First-principles data

formula & symmetry & functional & result \\
\hline
Ag$_{2}$BaGeSe$_{2}$S$_{2}$ & C2 & r2SCAN+rVV10 & S-site V$_{zz}$ 12.7 ×10²¹ V/m²; S-site field-gradient asymmetry parameter 0.67; size of the S NMR quadrupolar coupling C$_{Q}$ 21.3 MHz; highest S NQR frequency 11.4 MHz \\
BaSrAu & C2/m & r2SCAN+rVV10 & Ba-site V$_{zz}$ 1.00 ×10²¹ V/m²; Ba-site field-gradient asymmetry parameter 0.84; size of the Ba NMR quadrupolar coupling C$_{Q}$ 5.68 MHz; highest Ba NQR frequency 3.16 MHz; Sr-site V$_{zz}$ 0.60 ×10²¹ V/m²; Sr-site field-gradient asymmetry parameter 0.54 \\
Mn$_{8}$Ta$_{3}$Si & P3m1 & r2SCAN & Si-site V$_{zz}$ -1.77 ×10²¹ V/m²; Si-site field-gradient asymmetry parameter 0.75 \\
SnLa$_{4}$As$_{2}$Se & P2/m & r2SCAN+rVV10 & Sn-site V$_{zz}$ 6.62 ×10²¹ V/m²; Sn-site field-gradient asymmetry parameter 0.19; Se-site V$_{zz}$ -2.52 ×10²¹ V/m²; Se-site field-gradient asymmetry parameter 0.24 \\
SnZn$_{4}$Pd$_{3}$La$_{2}$ & P$\bar{4}$m2 & r2SCAN & La-site V$_{zz}$ 3.75 ×10²¹ V/m²; La-site field-gradient asymmetry parameter 0.25; size of the La NMR quadrupolar coupling C$_{Q}$ 18.7 MHz; highest La NQR frequency 3.98 MHz; Sn-site V$_{zz}$ -11.3 ×10²¹ V/m²; Sn-site field-gradient asymmetry parameter 0.00 \\
K$_{3}$SrCO$_{7}$P & P2$_{1}$/m & r2SCAN & Sr-site V$_{zz}$ 6.13 ×10²¹ V/m²; Sr-site field-gradient asymmetry parameter 0.40; size of the Sr NMR quadrupolar coupling C$_{Q}$ 45.2 MHz; highest Sr NQR frequency 7.44 MHz; C-site V$_{zz}$ 3.10 ×10²¹ V/m²; C-site field-gradient asymmetry parameter 0.04 \\
CeSr$_{2}$NaS$_{4}$ & P2/m & r2SCAN+rVV10 & Na-site V$_{zz}$ 0.118 ×10²¹ V/m²; Na-site field-gradient asymmetry parameter 0.45; size of the Na NMR quadrupolar coupling C$_{Q}$ 0.296 MHz; highest Na NQR frequency 0.153 MHz \\
cesium beryllium borate fluoride (CsBe$_{2}$(BO$_{3}$)F$_{2}$) & R32 & r2SCAN & O-site V$_{zz}$ 6.08 ×10²¹ V/m²; O-site field-gradient asymmetry parameter 0.58; size of the O NMR quadrupolar coupling C$_{Q}$ 3.76 MHz; highest O NQR frequency 1.07 MHz; F-site V$_{zz}$ 5.52 ×10²¹ V/m²; F-site field-gradient asymmetry parameter 0.00 \\
Au$_{5}$Sr & P6/mmm & r2SCAN & Sr-site V$_{zz}$ 5.77 ×10²¹ V/m²; Sr-site field-gradient asymmetry parameter 0.00; size of the Sr NMR quadrupolar coupling C$_{Q}$ 42.6 MHz; highest Sr NQR frequency 7.09 MHz \\
CuPt-ordered InAs$_{0.5}$P$_{0.5}$ & - & r2SCAN+rVV10 & As-site V$_{zz}$ 1.37 ×10²¹ V/m²; As-site field-gradient asymmetry parameter 0.00; size of the As NMR quadrupolar coupling C$_{Q}$ 10.3 MHz; highest As NQR frequency 5.15 MHz; P-site V$_{zz}$ -0.59 ×10²¹ V/m²; P-site field-gradient asymmetry parameter 0.00 \\
Ga$_{3}$ZnGd$_{2}$ & Cm & r2SCAN & Zn-site V$_{zz}$ 3.00 ×10²¹ V/m²; Zn-site field-gradient asymmetry parameter 0.11; size of the Zn NMR quadrupolar coupling C$_{Q}$ 8.84 MHz; highest Zn NQR frequency 2.64 MHz \\
InRhCa & Pnma & r2SCAN & Ca-site V$_{zz}$ 1.45 ×10²¹ V/m²; Ca-site field-gradient asymmetry parameter 0.23; size of the Ca NMR quadrupolar coupling C$_{Q}$ 1.43 MHz; highest Ca NQR frequency 0.305 MHz; Rh-site V$_{zz}$ -2.76 ×10²¹ V/m²; Rh-site field-gradient asymmetry parameter 0.95 \\